According to r2SCAN with HSE06 band edges, a Li_Mg center in AgAsMgO4 in I-4, no. 82 (in equilibrium with the phases into which the crystal would decompose) (remark: further charges may be stable) has a ΔEf(q = 0) with the Fermi energy at the VBM of 0.88 eV and a ΔEf(q = -1) with the Fermi energy at the VBM of 2.46 eV.
At the r2SCAN with HSE06 band edges level, F on O's site in HoAsO4 in I41/amd (in the growth that favours it most) shows a ΔEf(q = +1) with the Fermi energy at the VBM of -1.80 eV, a ΔEf(q = 0) with the Fermi energy at the VBM of 1.95 eV and a ΔEf(q = -1) with the Fermi energy at the VBM of 5.40 eV.
At the r2SCAN+rVV10 with HSE06 band edges level, O vacancy in Na2SiO2(OH)2·4H2O in P-1 (site 2i at 0.38 0.15 0.16, in the growth that favours it most) (remark: further charges may be stable) shows a ΔEf(q = +1) with the Fermi energy at the VBM of 0.98 eV and a ΔEf(q = 0) with the Fermi energy at the VBM of 2.41 eV.
According to r2SCAN with HSE06 band edges, a Vac_Tl center in AlGeS3Tl in P21/m, no. 11 (in the growth that favours it most) has a ΔEf(q = 0) with the Fermi energy at the VBM of -0.10 eV and a ΔEf(q = -1) with the Fermi energy at the VBM of -0.09 eV.
At the r2SCAN with HSE06 band edges level, a Li_Sr center in CaSiSr in Pnma, no. 62 (in the growth that favours it most) shows a ΔEf(q = 0) with the Fermi energy at the VBM of 1.33 eV and a ΔEf(q = -1) with the Fermi energy at the VBM of 1.35 eV.
According to r2SCAN with HSE06 band edges, a F_O center in BCuO2 in I-42d, no. 122 (in the growth that favours it most) has a ΔEf(q = +1) with the Fermi energy at the VBM of 0.16 eV, a ΔEf(q = 0) with the Fermi energy at the VBM of 2.52 eV and a ΔEf(q = -1) with the Fermi energy at the VBM of 4.93 eV.
According to r2SCAN+rVV10 with HSE06 band edges, F on S's site in 2H-MoSeS in P63mc (in the growth that favours it most) has a ΔEf(q = +1) with the Fermi energy at the VBM of 0.82 eV, a ΔEf(q = 0) with the Fermi energy at the VBM of 1.47 eV and a ΔEf(q = -1) with the Fermi energy at the VBM of 2.86 eV.
According to r2SCAN with HSE06 band edges, a H_i center in Ba4Ga2O7 in P21/c, no. 14 (in the growth that favours it most) has a ΔEf(q = +1) with the Fermi energy at the VBM of -1.87 eV and a ΔEf(q = -1) with the Fermi energy at the VBM of 4.83 eV.